Hf4AlC2S (P-6m2) was studied in r2SCAN, where its R at λ = 450 nm equals 41 %, its R at λ = 550 nm equals 44 %, its R at λ = 633 nm equals 51 % and its R at λ = 650 nm equals 52 %. Within r2SCAN, Mn2NiAl (F-43m) is found to have a R at λ = 450 nm of 46 %, a R at λ = 550 nm of 44 %, a R at λ = 633 nm of 44 % and a R at λ = 650 nm of 44 %. In6IrBa (P4/mmm, No. 123) was studied in r2SCAN, where its R at λ = 450 nm equals 60 %, its R at λ = 550 nm equals 55 %, its R at λ = 633 nm equals 54 % and its R at λ = 650 nm equals 53 %. Zn6Ni6Y (Immm, No. 71) was studied in r2SCAN, where its R at λ = 450 nm equals 53 %, its R at λ = 550 nm equals 62 %, its R at λ = 633 nm equals 66 % and its R at λ = 650 nm equals 66 %.